First-principles data

compound; symmetry; method; theoretical bandgap [eV]
F5TlU; P21/c; HSE; 3.41